DFT results

At the r2SCAN with HSE06 band edges level, interstitial Ti in MgTi2O2(PO4)2 (P21/c) (in the growth that favours it most) (remark: further charges may be stable) shows a formation energy E_f of the defect with charge +4 for a Fermi level at the top of the valence band of -10.56 eV, a formation energy E_f of the defect with charge +3 for a Fermi level at the top of the valence band of -8.66 eV and a formation energy E_f of the defect with charge +2 for a Fermi level at the top of the valence band of -6.21 eV.

According to r2SCAN with HSE06 band edges, the point defect Cr_Cu in Cu3POSe3 (No. 8) (Wyckoff site 4b, x = 0.17, y = 0.28, z = 0.59, growth conditions minimizing the defect formation energy) has a formation energy E_f of the defect with charge +2 for a Fermi level at the top of the valence band of 3.98 eV, a formation energy E_f of the defect with charge +1 for a Fermi level at the top of the valence band of 3.23 eV, a formation energy E_f of the defect with charge 0 for a Fermi level at the top of the valence band of 3.84 eV, a formation energy E_f of the defect with charge -1 for a Fermi level at the top of the valence band of 5.12 eV, a formation energy E_f of the defect with charge -2 for a Fermi level at the top of the valence band of 6.59 eV and a formation energy E_f of the defect with charge -3 for a Fermi level at the top of the valence band of 8.28 eV.

At the r2SCAN with HSE06 band edges level, N on Se's site in ZnAlPSe (R3m) (in the growth that favours it most) shows a formation energy E_f of the defect with charge 0 for a Fermi level at the top of the valence band of 3.42 eV and a formation energy E_f of the defect with charge -1 for a Fermi level at the top of the valence band of 3.52 eV.

At the r2SCAN+rVV10 with HSE06 band edges level, H vacancy in C9H5CrNO4 (P21/c) (site 4e at 0.47 0.16 0.99, in equilibrium with the phases into which the crystal would decompose) shows a formation energy E_f of the defect with charge +1 for a Fermi level at the top of the valence band of 0.77 eV, a formation energy E_f of the defect with charge 0 for a Fermi level at the top of the valence band of 1.46 eV and a formation energy E_f of the defect with charge -1 for a Fermi level at the top of the valence band of 4.08 eV.

At the r2SCAN with HSE06 band edges level, Ta vacancy in Ba2InTaO6 (Fm-3m) (in the growth that favours it most) shows a formation energy E_f of the defect with charge -4 for a Fermi level at the top of the valence band of 14.56 eV and a formation energy E_f of the defect with charge -5 for a Fermi level at the top of the valence band of 16.68 eV.

At the r2SCAN with HSE06 band edges level, the point defect V_Rh in delafossite CuRhO2 (No. 166) (optimal growth conditions for forming the defect) shows a formation energy E_f of the defect with charge -3 for a Fermi level at the top of the valence band of 6.38 eV.

According to r2SCAN with HSE06 band edges, the point defect Ga_Sc in orthorhombic Sr2ScGaO5 (optimal growth conditions for forming the defect) has a formation energy E_f of the defect with charge +2 for a Fermi level at the top of the valence band of -0.03 eV, a formation energy E_f of the defect with charge +1 for a Fermi level at the top of the valence band of -0.59 eV and a formation energy E_f of the defect with charge 0 for a Fermi level at the top of the valence band of 0.02 eV.

According to r2SCAN with HSE06 band edges, interstitial H in Ba2Y2O5 (C2/m) (in the growth that favours it most) has a formation energy E_f of the defect with charge +1 for a Fermi level at the top of the valence band of -1.67 eV and a formation energy E_f of the defect with charge -1 for a Fermi level at the top of the valence band of 4.33 eV.

At the r2SCAN+rVV10 with HSE06 band edges level, the point defect N_Te in Sb2Te3 (antimony telluride) (No. 12) (4i site at (0.36, 0, 0.5), under the growth conditions most favorable for the defect) (remark: further charges may be stable) shows a formation energy E_f of the defect with charge +1 for a Fermi level at the top of the valence band of 2.65 eV and a formation energy E_f of the defect with charge -1 for a Fermi level at the top of the valence band of 2.67 eV.

At the r2SCAN with HSE06 band edges level, the point defect Sc_W in ScWN3 (No. 161) (in equilibrium with the host's decomposition products) shows a formation energy E_f of the defect with charge +3 for a Fermi level at the top of the valence band of -0.47 eV, a formation energy E_f of the defect with charge +2 for a Fermi level at the top of the valence band of 1.08 eV, a formation energy E_f of the defect with charge +1 for a Fermi level at the top of the valence band of 2.83 eV and a formation energy E_f of the defect with charge -3 for a Fermi level at the top of the valence band of 6.79 eV.

According to r2SCAN+rVV10 with HSE06 band edges, Sn on As's site in alpha-As2Te3 (C2/m) (site 4i at 0.29 0 0.86, in the growth that favours it most) has a formation energy E_f of the defect with charge +1 for a Fermi level at the top of the valence band of -0.01 eV, a formation energy E_f of the defect with charge 0 for a Fermi level at the top of the valence band of 0.38 eV and a formation energy E_f of the defect with charge -1 for a Fermi level at the top of the valence band of 0.84 eV.

At the r2SCAN with HSE06 band edges level, the point defect W_Nb in sulvanite copper niobium sulfide (No. 215) (optimal growth conditions for forming the defect) shows a formation energy E_f of the defect with charge +1 for a Fermi level at the top of the valence band of -1.02 eV, a formation energy E_f of the defect with charge 0 for a Fermi level at the top of the valence band of 0.81 eV and a formation energy E_f of the defect with charge -1 for a Fermi level at the top of the valence band of 3.33 eV.

At the r2SCAN with HSE06 band edges level, the point defect Sb_Ge in Sr5Ge2N6 (No. 15) (in equilibrium with the host's decomposition products) (remark: further charges may be stable) shows a formation energy E_f of the defect with charge +1 for a Fermi level at the top of the valence band of 1.79 eV and a formation energy E_f of the defect with charge -1 for a Fermi level at the top of the valence band of 5.94 eV.

At the r2SCAN with HSE06 band edges level, the point defect Al_i in GaAlP2 (No. 122) (optimal growth conditions for forming the defect) shows a formation energy E_f of the defect with charge +3 for a Fermi level at the top of the valence band of 0.41 eV and a formation energy E_f of the defect with charge +2 for a Fermi level at the top of the valence band of 1.28 eV.

At the r2SCAN with HSE06 band edges level, the point defect Li_Be in wurtzite beryllium selenide (No. 186) (optimal growth conditions for forming the defect) (remark: further charges may be stable) shows a formation energy E_f of the defect with charge 0 for a Fermi level at the top of the valence band of 1.47 eV and a formation energy E_f of the defect with charge -1 for a Fermi level at the top of the valence band of 1.69 eV.

According to r2SCAN with HSE06 band edges, the point defect Pb_Bi in CaBi6V4O20 (No. 2) (2i site at (0.2, 0.71, 0.67), under the growth conditions most favorable for the defect) has a formation energy E_f of the defect with charge +1 for a Fermi level at the top of the valence band of 0.36 eV and a formation energy E_f of the defect with charge -1 for a Fermi level at the top of the valence band of 2.32 eV.